Compound  Space group  Functional  Remark  Result  experimental value
K2CaSnS4  I-42m  r2SCAN+rVV10  -  theoretical min. direct gap 3.02 eV; theoretical band gap in the presence of spin-orbit coupling 2.95 eV  -
strontium hexaferrite (SrFe12O19)  -  r2SCAN+U  -  theoretical min. direct gap 2.15 eV  smallest direct gap 1.7 eV
Li8N2Se  I4_1md, #109  HSE06  -  theoretical min. direct gap 3.00 eV; theoretical band gap in the presence of spin-orbit coupling 2.99 eV  -
HgNa4I4  I4/m, #87  HSE06  -  theoretical min. direct gap 4.58 eV; theoretical band gap in the presence of spin-orbit coupling 4.21 eV; theoretical lowest direct bandgap including spin-orbit interaction 4.21 eV  -
TlLaI  R-3m  HSE06  -  theoretical min. direct gap 1.27 eV; theoretical band gap in the presence of spin-orbit coupling 0.40 eV; theoretical lowest direct bandgap including spin-orbit interaction 0.85 eV  -
Ba3SiO  Pnma  HSE06  -  theoretical min. direct gap 0.67 eV  -
Fr2RbAgF6  Fm-3m  HSE06  -  theoretical min. direct gap 3.10 eV; theoretical band gap in the presence of spin-orbit coupling 3.08 eV  -
C16H16CoN2O4  P-1, #2  HSE06  -  theoretical min. direct gap 2.93 eV  -
GaAc5Te8  I-4, #82  r2SCAN+rVV10  -  theoretical min. direct gap 1.83 eV; theoretical band gap in the presence of spin-orbit coupling 1.52 eV  -
PtZn3Nd4Ba4O15  P6_3mc, #186  HSE06  4f levels left out  theoretical min. direct gap 4.28 eV; theoretical band gap in the presence of spin-orbit coupling 4.09 eV; theoretical lowest direct bandgap including spin-orbit interaction 4.14 eV  -
CrBa2F6  P2_1/c, #14  HSE06  -  theoretical min. direct gap 4.44 eV  -
C6H12CaO14P2  P-1, #2  HSE06  -  theoretical min. direct gap 4.79 eV; theoretical band gap in the presence of spin-orbit coupling 4.74 eV  -
C2H10Co2F4N2O6P2  C2/c  r2SCAN+rVV10  -  theoretical min. direct gap 1.75 eV  -
MgGeSe3  P2_1/m, #11  HSE06  -  theoretical min. direct gap 1.38 eV; theoretical band gap in the presence of spin-orbit coupling 1.37 eV  -
WSb2Se5  P1, #1  r2SCAN+rVV10  -  theoretical min. direct gap 0.71 eV  -
C6H10Br2Cl2CuN8  P21/c  HSE06  -  theoretical min. direct gap 2.84 eV  -